Calculated properties

Crystal	Symmetry	Functional	Volume of the unit cell (Z = 4) [Å³]
ZnTiO3	Cmc2_1, orthorhombic	r2SCAN+rVV10	208.8